DFT results

Zn$_{Ni}$ in BiNiF$_{6}$ [R$\bar{3}$] (1 in 4) was studied in r2SCAN+rVV10 (remark: doubtful: the cells may differ in a second way, such as a distortion that only some of them made, so their differences needn't come from the stated change), where its substitution energy equals -0.8 eV.
Mo$_{Nb}$ (site 1 of 2) in Ti$_{5}$Nb$_{3}$N$_{8}$ [P$\bar{1}$] (1 in 6) was studied in DFT-r2SCAN, where its substitution energy equals 1.7 eV.
Within revTPSS, W$_{In}$ in antiperovskite Sc$_{3}$InN [Pm$\bar{3}$m] (1 in 8) (remark: doubtful: it includes the strain energy of another functional's geometry) is found to have a substitution energy of 3.5 eV.
Within DFT-r2SCAN, Re$_{Ni}$ in wolframite-type nickel molybdate [P2/c] (1 in 4) (remark: not the ground state; doubtful) is found to have a substitution energy of 1.1 eV.
Ge$_{Ga}$ (next to 1 As and 3 P) in InGa$_{3}$P$_{3}$As [Amm2] (1 in 12) was studied in DFT-HSE06 (remark: doubtful), where its substitution energy equals 1.9 eV.
Within rVV10, Sb substituting for Sn (site 1 of 2) in MgSnO2 [Pmm2] (1 in 6) (remark: doubtful) is found to have a substitution energy of 1.4 eV.
Within DFT-r2SCAN, As$_{Sn}$ (site 3 of 4) in NiAuSn$_{6}$ [C2/m] (1 in 24) (remark: doubtful) is found to have a substitution energy of -0.1 eV.
Within OFR2, Ga$_{Zn}$ (6-fold site) in Nb$_{6}$Zn$_{7}$ [R$\bar{3}$m] (1 in 28) (remark: doubtful: it includes the strain energy of another functional's geometry) is found to have a substitution energy of -0.5 eV.
Within DFT-HSE06, P$_{C}$ (next to 3 Hf and 3 Nb) in HfTaNb$_{2}$C$_{4}$ [R3m] (1 in 16) is found to have a substitution energy of 1.2 eV.
Si substituting for C in Y6In2C [Fm-3m] (1 in 4) was studied in DFT-PBEsol, where its substitution energy equals 1.7 eV.
Within DFT-PBEsol, S$_{F}$ (site 2 of 3) in Ba$_{2}$F$_{5}$ [Ibam] (1 in 20) is found to have a substitution energy of -2.9 eV.
Within DFT (LDA), Co$_{Si}$ (site 7 of 10) in SnGeSi$_{10}$ [Pmm2] (1 in 20) (remark: doubtful: it includes the strain energy of another functional's geometry) is found to have a substitution energy of 1.5 eV.
Mg$_{Nb}$ in rock salt niobium carbide [Fm$\bar{3}$m] (1 in 16) was studied in r2SCAN+SOC (remark: doubtful), where its substitution energy equals 1.9 eV.
Ag substituting for Be in BeZn3Te4 [P3m1] (1 in 4) was studied in DFT-HSE06 (remark: doubtful: it includes the strain energy of another functional's geometry), where its substitution energy equals 1.1 eV.
Ga substituting for Sn in Cu2HgSnSSe3 [Cm] (1 in 4) was studied in DFT (LDA) (remark: doubtful: it includes the strain energy of another functional's geometry), where its substitution energy equals -0.7 eV.
Within DFT-HSE06, Ni$_{Ag}$ in LaAg$_{4}$Zn [F$\bar{4}$3m] (1 in 16) is found to have a substitution energy of 0.4 eV.